First-principles data

crystal  symmetry  functional  remark  formation energy from the elements [eV/atom]
In₂Zr₃OF₁₂  R-3m, rhombohedral  DFT-r2SCAN  -  -3.55
Ni5Pt  Cmmm  DFT-r2SCAN  -  -0.05
Hf2Pd  Fd-3m  DFT-r2SCAN  -  -0.45
Au₂RuBr₆  R-3, rhombohedral  SevenNet-l3i5 (machine-learned potential)  doubtful: it includes the strain energy of another functional's geometry  -0.18
Sr2PdSnO6  P21/c  DFT-r2SCAN  -  -2.02
NaAgMn₂Cl₆  R3, rhombohedral  r2SCAN+U  -  -1.51
TiTa₃WB₅O₂₀  Imm2, orthorhombic  DFT-HSE06  -  -2.67
NiGe2  C2/m  DFT-r2SCAN  -  -0.04
CaMgZn2Ga2  P-3m1  DFT-r2SCAN  -  -0.34
SrZrSb₂  R-3m, rhombohedral  revTPSS  doubtful: it includes the strain energy of another functional's geometry  -0.86
SrCoOsO₆  P312, trigonal  r2SCAN+U  -  -1.71
Cs₂MnO₄  Pnma, orthorhombic  r2SCAN+U  -  -1.71